Simulation summary

Task: estimate the r2SCAN+rVV10 result for YPSe<sub>3</sub>S [P-1].
Answer: vibrational entropy (50 K) 30.6 J/(mol K), vibrational entropy (100 K) 78.0 J/(mol K), vibrational entropy (200 K) 152.4 J/(mol K), vibrational entropy (298 K) 204.0 J/(mol K), vibrational entropy (600 K) 303.0 J/(mol K) and vibrational entropy (1000 K) 378.0 J/(mol K)

When AlP (zincblende, F-43m) is measured, the standard entropy is 47.3 J/(mol K) (298.15 K).
Q: What does DFT-r2SCAN give for AlP [P4<sub>2</sub>/mnm]?
A: The vibrational entropy (50 K) is 2.2 J/(mol K), the vibrational entropy (100 K) is 9.6 J/(mol K), the vibrational entropy (200 K) is 27.2 J/(mol K), the vibrational entropy (298 K) is 42.2 J/(mol K), the vibrational entropy (600 K) is 73.6 J/(mol K) and the vibrational entropy (1000 K) is 98.2 J/(mol K).

Task: estimate the DFT-r2SCAN result for La<sub>2</sub>NSeF [C2/m].
Answer: vibrational entropy (50 K) 18.5 J/(mol K), vibrational entropy (100 K) 54.5 J/(mol K), vibrational entropy (200 K) 114.0 J/(mol K), vibrational entropy (298 K) 156.5 J/(mol K), vibrational entropy (600 K) 239.0 J/(mol K) and vibrational entropy (1000 K) 301.5 J/(mol K)

Q: What does r2SCAN+rVV10 give for In2PrCl5 [Pnma, No. 62]?
A: The vibrational entropy (50 K) is 72.0 J/(mol K), the vibrational entropy (100 K) is 160.8 J/(mol K), the vibrational entropy (200 K) is 280.8 J/(mol K), the vibrational entropy (298 K) is 356.8 J/(mol K), the vibrational entropy (600 K) is 493.6 J/(mol K) and the vibrational entropy (1000 K) is 595.2 J/(mol K).

Task: estimate the r2SCAN+rVV10 result for Ag<sub>2</sub>InGaSe<sub>4</sub> [I-4].
Answer: vibrational entropy (50 K) 72.0 J/(mol K), vibrational entropy (100 K) 152.0 J/(mol K), vibrational entropy (200 K) 266.4 J/(mol K), vibrational entropy (298 K) 341.6 J/(mol K), vibrational entropy (600 K) 477.6 J/(mol K) and vibrational entropy (1000 K) 579.2 J/(mol K)

Task: estimate the r2SCAN+U result for TbCoO<sub>3</sub> [Pnma].
Answer: vibrational entropy (50 K) 5.0 J/(mol K), vibrational entropy (100 K) 19.5 J/(mol K), vibrational entropy (200 K) 55.0 J/(mol K), vibrational entropy (298 K) 88.5 J/(mol K), vibrational entropy (600 K) 162.5 J/(mol K) and vibrational entropy (1000 K) 223.0 J/(mol K)

As measured, BaSi2O5 (Pnma) has a standard entropy of 153.1 J/(mol K) (298 K).
Task: estimate the DFT-r2SCAN result for BaSi<sub>2</sub>O<sub>5</sub> [Pnma].
Answer: vibrational entropy (50 K) 20.0 J/(mol K), vibrational entropy (100 K) 51.2 J/(mol K), vibrational entropy (200 K) 108.0 J/(mol K), vibrational entropy (298 K) 154.4 J/(mol K), vibrational entropy (600 K) 262.4 J/(mol K) and vibrational entropy (1000 K) 355.2 J/(mol K)

Task: estimate the DFT-r2SCAN result for Ti4GeSi7 [P-1].
Answer: vibrational entropy (50 K) 6 J/(mol K), vibrational entropy (100 K) 44 J/(mol K), vibrational entropy (200 K) 155 J/(mol K), vibrational entropy (298 K) 250 J/(mol K), vibrational entropy (600 K) 442 J/(mol K) and vibrational entropy (1000 K) 590 J/(mol K)

Q: What does DFT-r2SCAN give for CaZnGe<sub>2</sub>N<sub>4</sub> [I-4]?
A: The vibrational entropy (50 K) is 8.8 J/(mol K), the vibrational entropy (100 K) is 35.2 J/(mol K), the vibrational entropy (200 K) is 94.4 J/(mol K), the vibrational entropy (298 K) is 145.6 J/(mol K), the vibrational entropy (600 K) is 261.6 J/(mol K) and the vibrational entropy (1000 K) is 358.4 J/(mol K).

Q: What does DFT-r2SCAN give for CaAl2Sb2O7 [R32]?
A: The vibrational entropy (50 K) is 22 J/(mol K), the vibrational entropy (100 K) is 70 J/(mol K), the vibrational entropy (200 K) is 163 J/(mol K), the vibrational entropy (298 K) is 242 J/(mol K), the vibrational entropy (600 K) is 416 J/(mol K) and the vibrational entropy (1000 K) is 560 J/(mol K).

Task: estimate the DFT-r2SCAN result for Na2PtSe2 [Cmc21].
Answer: vibrational entropy (50 K) 25.5 J/(mol K), vibrational entropy (100 K) 72.5 J/(mol K), vibrational entropy (200 K) 144.0 J/(mol K), vibrational entropy (298 K) 191.0 J/(mol K), vibrational entropy (600 K) 276.0 J/(mol K) and vibrational entropy (1000 K) 339.5 J/(mol K)

Q: What does r2SCAN+rVV10 give for K<sub>2</sub>AuP [Cmcm]?
A: The vibrational entropy (50 K) is 30.4 J/(mol K), the vibrational entropy (100 K) is 72.4 J/(mol K), the vibrational entropy (200 K) is 130.0 J/(mol K), the vibrational entropy (298 K) is 167.2 J/(mol K), the vibrational entropy (600 K) is 235.6 J/(mol K) and the vibrational entropy (1000 K) is 286.0 J/(mol K).

Task: estimate the DFT-r2SCAN result for NaHoS<sub>2</sub> [R-3m].
Answer: vibrational entropy (50 K) 11.6 J/(mol K), vibrational entropy (100 K) 40.0 J/(mol K), vibrational entropy (200 K) 91.2 J/(mol K), vibrational entropy (298 K) 127.2 J/(mol K), vibrational entropy (600 K) 194.4 J/(mol K) and vibrational entropy (1000 K) 244.8 J/(mol K)

In experiments on MnCl2 (R-3m), the standard entropy is 28 cal/(mol K) (298 K).
Q: What does r2SCAN+U+rVV10 give for CdCl2-type MnCl<sub>2</sub>?
A: The vibrational entropy (50 K) is 10.8 J/(mol K), the vibrational entropy (100 K) is 33.9 J/(mol K), the vibrational entropy (200 K) is 73.5 J/(mol K), the vibrational entropy (298 K) is 100.5 J/(mol K), the vibrational entropy (600 K) is 151.2 J/(mol K) and the vibrational entropy (1000 K) is 189.0 J/(mol K).

Q: What does DFT-r2SCAN give for BaAg [Pnma]?
A: The vibrational entropy (50 K) is 27.4 J/(mol K), the vibrational entropy (100 K) is 56.6 J/(mol K), the vibrational entropy (200 K) is 89.8 J/(mol K), the vibrational entropy (298 K) is 109.4 J/(mol K), the vibrational entropy (600 K) is 144.2 J/(mol K) and the vibrational entropy (1000 K) is 169.6 J/(mol K).

Q: What does r2SCAN+U give for SmMn(SeO3)2Cl [P-1]?
A: The vibrational entropy (50 K) is 26 J/(mol K), the vibrational entropy (100 K) is 84 J/(mol K), the vibrational entropy (200 K) is 188 J/(mol K), the vibrational entropy (298 K) is 268 J/(mol K), the vibrational entropy (600 K) is 436 J/(mol K) and the vibrational entropy (1000 K) is 570 J/(mol K).